{"formula": "MgPtAuIn", "sg": "P4mm", "xc": "r²SCAN", "Drude plasma frequency [eV]": 7.60, "√⟨v_F²⟩ [×10⁵ m/s]": 11.9, "λ × ρ0 [×10⁻¹⁶ Ω m²]": 10.3, "ħω_p,min [eV]": 7.41, "largest principal plasma frequency [eV]": 7.69, "figure of merit ρλ along the optimal transport axis [×10⁻¹⁶ Ω m²]": 10.3}
{"formula": "Ca₆PdSi₂", "sg": "P6̄2m", "xc": "r²SCAN", "Drude plasma frequency [eV]": 1.49, "√⟨v_F²⟩ [×10⁵ m/s]": 1.65, "λ × ρ0 [×10⁻¹⁶ Ω m²]": 42.9, "ħω_p,min [eV]": 1.17, "largest principal plasma frequency [eV]": 1.98, "figure of merit ρλ along the optimal transport axis [×10⁻¹⁶ Ω m²]": 34.0}
{"formula": "Mo2CoRh", "sg": "Pmmm", "xc": "r²SCAN", "Drude plasma frequency [eV]": 5.42, "√⟨v_F²⟩ [×10⁵ m/s]": 5.50, "λ × ρ0 [×10⁻¹⁶ Ω m²]": 9.97, "ħω_p,min [eV]": 4.24, "largest principal plasma frequency [eV]": 6.60, "figure of merit ρλ along the optimal transport axis [×10⁻¹⁶ Ω m²]": 6.73}
{"formula": "Ba₃Zn₄Sn₂", "sg": "C2/m", "xc": "r²SCAN", "Drude plasma frequency [eV]": 2.30, "√⟨v_F²⟩ [×10⁵ m/s]": 3.86, "λ × ρ0 [×10⁻¹⁶ Ω m²]": 42.0, "ħω_p,min [eV]": 1.48, "largest principal plasma frequency [eV]": 2.74, "figure of merit ρλ along the optimal transport axis [×10⁻¹⁶ Ω m²]": 33.5}
{"formula": "Zr₄Co₃Si", "sg": "Pm", "xc": "r²SCAN", "Drude plasma frequency [eV]": 2.05, "√⟨v_F²⟩ [×10⁵ m/s]": 2.16, "λ × ρ0 [×10⁻¹⁶ Ω m²]": 27.0, "ħω_p,min [eV]": 1.88, "largest principal plasma frequency [eV]": 2.26, "figure of merit ρλ along the optimal transport axis [×10⁻¹⁶ Ω m²]": 23.1}
{"formula": "ThVB₄", "sg": "Cmmm", "xc": "r²SCAN", "Drude plasma frequency [eV]": 1.11, "√⟨v_F²⟩ [×10⁵ m/s]": 2.46, "λ × ρ0 [×10⁻¹⁶ Ω m²]": 107, "ħω_p,min [eV]": 0.94, "largest principal plasma frequency [eV]": 1.39, "figure of merit ρλ along the optimal transport axis [×10⁻¹⁶ Ω m²]": 73.5}
{"formula": "Y₈MgC₄", "sg": "C2/m", "xc": "r²SCAN", "Drude plasma frequency [eV]": 1.59, "√⟨v_F²⟩ [×10⁵ m/s]": 2.11, "λ × ρ0 [×10⁻¹⁶ Ω m²]": 45.4, "ħω_p,min [eV]": 0.94, "largest principal plasma frequency [eV]": 2.32, "figure of merit ρλ along the optimal transport axis [×10⁻¹⁶ Ω m²]": 23.3}
{"formula": "BaSnAsO", "sg": "P6₃mc", "xc": "r2SCAN+rVV10", "Drude plasma frequency [eV]": 3.98, "√⟨v_F²⟩ [×10⁵ m/s]": 7.38, "λ × ρ0 [×10⁻¹⁶ Ω m²]": 23.8, "ħω_p,min [eV]": 1.11, "largest principal plasma frequency [eV]": 4.81, "figure of merit ρλ along the optimal transport axis [×10⁻¹⁶ Ω m²]": 16.3}
{"formula": "CrMnFe", "sg": "P3m1", "xc": "r²SCAN", "Drude plasma frequency [eV]": 4.41, "√⟨v_F²⟩ [×10⁵ m/s]": 3.82, "λ × ρ0 [×10⁻¹⁶ Ω m²]": 10.2, "ħω_p,min [eV]": 3.85, "largest principal plasma frequency [eV]": 5.35, "figure of merit ρλ along the optimal transport axis [×10⁻¹⁶ Ω m²]": 7.10}
{"formula": "LiTaH₄", "sg": "P4/mmm", "xc": "r²SCAN", "Drude plasma frequency [eV]": 3.15, "√⟨v_F²⟩ [×10⁵ m/s]": 7.27, "λ × ρ0 [×10⁻¹⁶ Ω m²]": 39.6, "ħω_p,min [eV]": 1.20, "largest principal plasma frequency [eV]": 3.76, "figure of merit ρλ along the optimal transport axis [×10⁻¹⁶ Ω m²]": 28.4}
{"formula": "RbFeCrTe₃", "sg": "P2₁/m", "xc": "r2SCAN+rVV10", "Drude plasma frequency [eV]": 1.05, "√⟨v_F²⟩ [×10⁵ m/s]": 2.47, "λ × ρ0 [×10⁻¹⁶ Ω m²]": 123, "ħω_p,min [eV]": 0.34, "largest principal plasma frequency [eV]": 1.29, "figure of merit ρλ along the optimal transport axis [×10⁻¹⁶ Ω m²]": 83.3}
{"formula": "Y2NiIrIn4", "sg": "Amm2", "xc": "r²SCAN", "Drude plasma frequency [eV]": 3.71, "√⟨v_F²⟩ [×10⁵ m/s]": 4.49, "λ × ρ0 [×10⁻¹⁶ Ω m²]": 17.4, "ħω_p,min [eV]": 3.12, "largest principal plasma frequency [eV]": 4.33, "figure of merit ρλ along the optimal transport axis [×10⁻¹⁶ Ω m²]": 13.7}